[r²SCAN+rVV10] InP(100) with a BeO(10-10) overlayer: work of separation = 0.802 J/m², shortest distance across = 2.22 Å, interface dipole = -0.201 eV